Within r2SCAN+U, Mn1 O6 Pd1 Pt2 (#66) is found to have an E_f of -0.99 eV atom⁻¹.
C2 Fe1 Ho1 (#38) was studied in DFT-PBEsol, where its E_f equals -0.35 eV atom⁻¹.
Co1 Li2 O8 W2 (#2) was studied in r2SCAN+U, where its E_f equals -2.19 eV atom⁻¹.
C1 Ge1 Nb1 Ti1 (#187) was studied in PET-OMat-S (machine-learned potential), where its E_f equals -0.72 eV atom⁻¹.
Br8 Fr6 Sn1 (#148) was studied in r2SCAN+rVV10, where its E_f equals -1.73 eV atom⁻¹.
Fe1 Ga1 La2 O6 (#14) was studied in DFT-HSE06, where its E_f equals -2.76 eV atom⁻¹.
Ag1 Al4 Ca2 Si3 (#115) was studied in DFT-r2SCAN, where its E_f equals -0.23 eV atom⁻¹.
Within DFT-r2SCAN, Cu1 Ge2 Ni1 O6 (#2) is found to have an E_f of -1.40 eV atom⁻¹.
Within DFT-r2SCAN, TiTa4W (C2/m) is found to have an E_f of 0.00 eV atom⁻¹.
Y5Ti3N8 (R-3m) was studied in DFT-r2SCAN, where its E_f equals -1.82 eV atom⁻¹.
Within r2SCAN+D4, BaP2O6 (P-31m) is found to have an E_f of -2.52 eV atom⁻¹.
Within MACE-MPA-0+D3(BJ) (machine-learned potential), a sheet of CuGeO3 (C2/m) (1 layer) (remark: not the ground state) is found to have an E_f of -1.24 eV atom⁻¹.
Within DFT-r2SCAN, Ga2 Pt4 Sr3 (#12) is found to have an E_f of -0.90 eV atom⁻¹.
Zr2GeSbTe2 (P-4m2) was studied in rev-vdW-DF2, where its E_f equals -0.77 eV atom⁻¹.
Sn3S2Se2Te2 (P3m1) was studied in HSE06+D3(BJ), where its E_f equals -0.34 eV atom⁻¹.
Within DFT-PBEsol, MnGaB (C2/m) is found to have an E_f of -0.22 eV atom⁻¹.
Mg2PbHg4Te7 (R3m) was studied in mBEEF (remark: doubtful: it includes the strain energy of another functional's geometry), where its E_f equals -0.47 eV atom⁻¹.
A substitutionally disordered alloy of Hf(S0.3705Se0.6295)2 (#164) was studied in r2SCAN+rVV10, where its E_f equals -1.64 eV atom⁻¹.
Ag1 Ni2 Pb1 (#139) was studied in DFT (LDA) (remark: doubtful: it includes the strain energy of another functional's geometry), where its E_f equals 0.16 eV atom⁻¹.
HfC2O5 (P1) was studied in r2SCAN+rVV10, where its E_f equals -2.13 eV atom⁻¹.
Within r2SCAN+U, copper(I) orthovanadate (#161) is found to have an E_f of -1.27 eV atom⁻¹.
Within r2SCAN+D3(BJ)-ATM, Ag2ZnSiS4 (I-42m) is found to have an E_f of -0.63 eV atom⁻¹.
Within DFT-r2SCAN, Ba1 O8 Ru2 Sr1 (#148) is found to have an E_f of -1.73 eV atom⁻¹.
Within DFT-PBEsol, Ba1 Pb3 Se6 Sr2 (#12) is found to have an E_f of -1.29 eV atom⁻¹.
Within DFT-r2SCAN, Os1 Re1 Si2 Zr3 (#109) is found to have an E_f of -0.48 eV atom⁻¹.
Dy4FeGa12 (Im-3m) was studied in DFT-r2SCAN, where its E_f equals -0.57 eV atom⁻¹.
nickel(II) niobate (#113) was studied in DFT-HSE06, where its E_f equals -2.54 eV atom⁻¹.
Within r2SCAN+U+rVV10, Br2 Cl1 Mo1 (#59) is found to have an E_f of -0.99 eV atom⁻¹.
Within DFT-r2SCAN, Ce1 N4 Pa1 Sr2 (#10) is found to have an E_f of -1.53 eV atom⁻¹.
TaPd2Pt8 (C2/m) was studied in DFT-r2SCAN, where its E_f equals -0.35 eV atom⁻¹.
Within DFT-r2SCAN, Co1 Ge2 Ir3 (#187) is found to have an E_f of 0.05 eV atom⁻¹.
Within r2SCAN+rVV10, Pb2 Se6 Sn1 Sr3 (#12) is found to have an E_f of -1.46 eV atom⁻¹.